{"formula": "VMnRu4Si2", "sg": "R-3m", "xc": "r2SCAN meta-GGA", "electrons per atom (filled shells, Si 3p)": 2.8, "band centre from the Fermi level (filled shells, Si 3p) [eV]": -5.08}